Simulation summary

[r²SCAN+rVV10] Ca3SbP [Pm-3m]: cell volume V = 153.5 Å³, number of formula units Z = 1
[r²SCAN+rVV10] PuH₂Cl [R3̄m, rhombohedral]: cell volume V (hexagonal axes, Z = 6) = 368.4 Å³
[revTPSS] klockmannite CuSe [P6₃/mmc, hexagonal]: cell volume V = 236.5 Å³, number of atoms in the cell = 12, volume per atom = 19.71 Å³
[r²SCAN] Mg₂Os₄Si₅ [Ibam, orthorhombic]: cell volume V = 625.7 Å³, number of atoms in the cell = 44, volume per atom = 14.22 Å³
[HSE] α-La₂WO₆: cell volume V (Z = 6) = 809.5 Å³, volume per atom = 14.99 Å³
[GGA-PBEsol] SrCaAu2P2 [Imm2]: cell volume V (24 atoms) = 513.4 Å³
[PET-OMAD-S (machine-learned potential)] Cu2O3 [Fdd2]: cell volume V = 389.4 Å³, number of formula units Z = 8
[HSE12] Ca₂CdNSb [P4/mmm, tetragonal]: cell volume V = 107.3 Å³, number of atoms in the cell = 5
[r²SCAN] Mg₃Ni₃Rh₈Ga₂ [Pm3̄m, cubic]: cell volume V = 215.5 Å³, number of atoms in the cell = 16
[GGA-PBEsol] La₂Si₂O₇ [Cmc2₁, orthorhombic]: cell volume V (44 atoms) = 497.4 Å³, volume per atom = 11.30 Å³
[GGA-PBEsol] Ge5C3 [P-4m2]: cell volume V = 118.2 Å³, number of formula units Z = 1, volume per atom = 14.77 Å³
[HSEsol+SOC] HfRh₂Zn [P4/mmm, tetragonal]: cell volume V (Z = 1) = 58.56 Å³
[r²SCAN+rVV10] AsTe₂ [C2, monoclinic]: cell volume V = 1044 Å³, number of atoms in the cell = 36, volume per atom = 28.99 Å³
[HSE] V₅CuC₂ [Immm, orthorhombic]: cell volume V = 175.6 Å³, number of atoms in the cell = 16
[GFN1-xTB (tight binding)] zinc blende AlAs: cell volume V (8 atoms) = 173.6 Å³
[rev-vdW-DF2] MoReTe₄ [P6̄m2, hexagonal]: cell volume V = 153.3 Å³, number of formula units Z = 1